First-principles data

Crystal	Symmetry	Theory	Remark	Result
SrPtSb	P-6m2	r2SCAN	-	total spin moment 0.00 μB per formula unit
tetragonal BrSbSr4Te2	I4/mmm	r²SCAN+rVV10	-	magnetic moment 0.00 μB per formula unit
cubic Eu4LuMg24	I-43m	PBE+U	another spin order may be lower	total magnetic moment 30.36 μB/formula unit
tetragonal Ir2RuV3	P4/mmm	r2SCAN	-	magnetic moment per formula unit 0.00 μB
MnZnF4	P21/c	PBEsol	not the ground state	total spin moment 5.00 μB per formula unit
monoclinic O9Ti3V2	C2/c	HSE06	-	total spin moment 0.00 μB/formula unit
rhombohedral Br6Li2Mo	R-3	HSE12s	-	net moment per formula unit 2.00 μB
monoclinic Cl8Na2Ti3	C2/m	r²SCAN+U	-	total spin moment per formula unit 2.00 μB
triclinic AlGaMn4	P-1	r2SCAN	-	total spin moment 0.00 μB per formula unit
tetragonal LiO2Y	-	PBE	-	net magnetic moment 0.00 μB/formula unit
monoclinic LiTcO4 (lithium pertechnetate)	P2_1/c	r2SCAN	-	magnetic moment 0.00 μB/formula unit
monoclinic Cu2PtTi	Pm	r2SCAN	-	net magnetic moment 0.00 μB per formula unit